Calculated properties

HSE06 hybrid DFT predicts that orthorhombic Al2SiCN2 (space group Imm2) has a calculated lowest direct bandgap of 3.46 eV.
HSE06 hybrid DFT gives rhombohedral Ba3H5Cl (space group R3m) a calculated lowest direct bandgap of 3.13 eV.
HSE06 hybrid DFT gives antifluorite Mg2Sn (space group Fm-3m) a calculated lowest direct bandgap of 2.05 eV. As measured, it has a smallest direct gap of 1.2 eV.
HSE06 hybrid DFT gives monoclinic LaCs3F6 (space group P2_1/c) a calculated lowest direct bandgap of 7.91 eV.